Co3Fe5 [Im-3m] (j: 0.5, double counting: fixed, bands: r2scan, kelvin: 600) was studied in r2SCAN+DMFT at 600 K with J = 0.5 eV and a fixed double counting, paramagnetic, with an assumed rate for phonons, where its paramagnetic ρ_DMFT(600 K) equals 33.8 uOhm cm and its thermopower S (DMFT, PM phase, 600 K) equals 0.0 μV/K.